Simulation summary

With DFT (LDA), we obtain for K4 Pb2 S2 Se1 Te1 (space group Pm, No. 6) (remark: doubtful: it includes the strain energy of another functional's geometry) a formation energy referenced to the P21/m phases of K2PbSSe and K2PbSTe of 1.986 meV/atom.
Calculations on Co3 Rh3 W2 (space group P-6m2, No. 187) with DFT (r2SCAN) yield a W 5d partial density of states at the Fermi level per eV per W atom of 0.39, a Co 3d partial density of states at the Fermi level per eV per Co atom of 0.65 and a Rh 4d partial density of states at the Fermi level per eV per Rh atom of 0.38.
With DFT (r2SCAN), we obtain for Ca1 La2 Si4 Zn4 (space group Immm, No. 71) an absolute value of eQV_zz/h at the lanthanum nucleus of 16.6 MHz and a highest ν_NQR(La) of 3.18 MHz.
With HSE06+SOC, we obtain for holes in Ca2PdF6 (space group Cmce) (remark: The holes are so heavy that they may hop rather than move in bands, which the calculation assumes) a thermoelectric power at room temperature and a carrier density of 1e+18 cm⁻³ of 800 uV/K, a thermoelectric power at room temperature and a carrier density of 1e+19 cm⁻³ of 601 uV/K, a thermoelectric power at room temperature and a carrier density of 1e+20 cm⁻³ of 403 uV/K and a thermoelectric power at room temperature and a carrier density of 1e+21 cm⁻³ of 202 uV/K.
With r²SCAN+U, we obtain for Be1 O4 V2 (10-2) (space group P21/c, No. 14) a surface energy σ of 1.69 J/m².
With DFT (r2SCAN), we obtain for Al1 In5 Sb6 (space group P3m1, No. 156) a unit cell dimension a of 4.592 Å and a cell length c of 22.47 Å.
With hybrid DFT (HSE06), we obtain for a S atom occupying an O lattice site (site 2 of 4) in O7 Sn2 Sr3 (space group Cmcm, No. 63) (1/14 substitution) a computed maximum gap around the Fermi energy of 2.712 eV and a computed E_LUMO − E_HOMO of 2.712 eV.
With r²SCAN+rVV10, we obtain for Mn2GeTe4 olivine a saturation magnetization of 0.001 T and a spin polarization at EF of -30 %.
With DFT (r2SCAN), we obtain for Am5CmN6 (space group C2/m) a M_tot of 37 μB per formula unit, a saturation magnetization of 2.29 T and a spin polarization at EF of 100 %.
With DFT (r2SCAN), we obtain for Ca1 Fe1 Ni1 Si2 (100) (space group I-4m2, No. 119) (7.7 Å thick layer) a mean nearest-neighbour (NN) spacing of 2.410 Å, a film thickness measured between the outermost atomic centers of 6.199 Å and a shortest interatomic contact of 2.227 Å.
Calculations on strontium nitride bromide (10-14) [R-3m] on SrAgP(10-12) [P63/mmc], fit 2 with r²SCAN+rVV10 yield a work of separation W_sep of 0.800 J/m², a minimum interfacial distance of 2.27 Å and an interfacial dipole of -1.01 eV.
With r²SCAN+rVV10, we obtain for CaMg2As2(10-11) [P-3m1] on barium stannate (100) [Pm-3m] a work of separation W_sep of 1.89 J/m², a minimum interfacial distance of 2.12 Å and an interfacial dipole of -0.276 eV.